{"formula": "AlGe₅LuMn₆", "sg": "P6mm, #183", "xc": "r²SCAN+DMFT at 600 K with a fixed double counting", "resistivity's change with a tenth of the assumed scattering rate [%]": 5, "paramagnet's power factor at 600 K by DMFT [μW/(cm K²)]": 0.1, "paramagnet's electronic thermal conductivity at 600 K by DMFT [W/(m K)]": 8.2}